When Na5Co2S4Br (space group No. 107) (bands: r2scan) is calculated with r2SCAN, the frontier d-band width W is 2.36 eV, the largest hopping integral in the frontier d bands is 0.623 eV and the frontier d-level spread is 0.97 eV.
When Cs4Rb3Fe2F11 (space group I4/mmm) (bands: r2scan) is calculated with r2SCAN, the frontier d-band width W is 3.48 eV, the largest hopping integral in the frontier d bands is 0.270 eV and the frontier d-level spread is 2.48 eV.